* monoclinic TiSnO4 [Cm], self-trapped electron: r2SCAN E_trap 0.29 eV, level depth from the CBM (E_CBM − E) 1.00 eV, distortion energy E_dist 0.71 eV
* Ga4SbAs3 [P-43m], self-trapped electron: r2SCAN+rVV10 (remark: no self-trapped carrier was found) E_trap 0.00 eV
* gamma-LiBO2, self-trapped hole: r2SCAN E_trap 0.89 eV, energy level above the valence band maximum 2.55 eV, distortion energy E_dist 1.66 eV, activation energy for hopping 0.06 eV
* triclinic Y2MoO3(SeO3)3 [P-1], self-trapped electron: r2SCAN E_trap 0.72 eV, level depth from the CBM (E_CBM − E) 1.59 eV, distortion energy E_dist 0.87 eV
* tetragonal La2MoO6 [I4_1/acd], self-trapped electron: r2SCAN E_trap 0.80 eV, level depth from the CBM (E_CBM − E) 1.71 eV, distortion energy E_dist 0.91 eV, activation energy for hopping 0.31 eV
* monoclinic CaGa4O7 [C2/c], self-trapped electron: r2SCAN (remark: no self-trapped carrier was found) E_trap 0.00 eV
* NiAs-type BaO, self-trapped electron: r2SCAN (remark: no self-trapped carrier was found) E_trap 0.00 eV
* SrZn2(AsO4)2 [P21/c], self-trapped hole: r2SCAN E_trap 0.87 eV, energy level above the valence band maximum 2.12 eV, distortion energy E_dist 1.25 eV
* tetragonal BaGe2As2 [P4_2mc], self-trapped electron: r2SCAN+rVV10 (remark: no self-trapped carrier was found) E_trap 0.00 eV
* tetragonal MgZnTe2 [I-42d], self-trapped hole: r2SCAN+rVV10 (remark: no self-trapped carrier was found) E_trap 0.00 eV
* perovskite YGaO3, self-trapped hole: r2SCAN E_trap 0.55 eV, energy level above the valence band maximum 1.75 eV, distortion energy E_dist 1.20 eV
* rhombohedral MgB9N [R-3m], self-trapped hole: r2SCAN (remark: no self-trapped carrier was found) E_trap 0.00 eV
* tetragonal AgHg2GaS4 [I-42m], self-trapped electron: r2SCAN (remark: no self-trapped carrier was found) E_trap 0.00 eV
* rhombohedral KScO2 [R-3m], self-trapped electron: r2SCAN E_trap 0.03 eV, level depth from the CBM (E_CBM − E) 0.94 eV, distortion energy E_dist 0.91 eV
* monoclinic La2ZnPdO6 [P2_1/c], self-trapped electron: r2SCAN E_trap 0.21 eV, level depth from the CBM (E_CBM − E) 0.84 eV, distortion energy E_dist 0.63 eV
* monoclinic Cu2SiS3, self-trapped hole: r2SCAN (remark: no self-trapped carrier was found) E_trap 0.00 eV